First-principles data

We ran r2SCAN+U on Fe4F13 (C2/m) and found that its volume of the conventional unit cell (34 atoms) is 435.9 Å³. We ran MACE-MPA-0 (machine-learned potential) on monoclinic RhNbO4 (No. 13) and found that its volume of the conventional unit cell is 139.3 Å³ and its number of atoms in the cell is 12. When Li2InGa2Ge2P (P3m1) is calculated with vdW-DF3-opt2, the volume of the conventional unit cell (Z = 1) is 158.6 Å³. When tetragonal Ba3Mn2O5F2 (No. 139) is calculated with PBE+U, the volume of the conventional unit cell (24 atoms) is 370.1 Å³.